{"compound": "Mn2CrI6", "space_group": "P21/c", "method": "r²SCAN+U+rVV10", "unit cell volume (18 atoms) [Å³]": 605.2, "volume per atom [Å³]": 33.62}
{"compound": "C14 Mg2Sr", "method": "DFT (r2SCAN)", "cell volume (Z = 4) [Å³]": 376.9}